Crystal & Space group & System & Method & Remark & Result \\
\hline
4H-SiC & - & Al–C defect pair (Al_Si–C_Si) & HSE06 & shallow levels aren't counted & max. stable charge state 0 e; lowest stable charge state -1 e \\
beta-Ga2O3 & C2/m, No. 12 & Be–Be defect pair (Be_Ga–Be_Ga) & HSE06 & the host may rearrange around Be_Ga–Be_Ga(+2); shallow levels aren't counted & max. stable charge state 2 e \\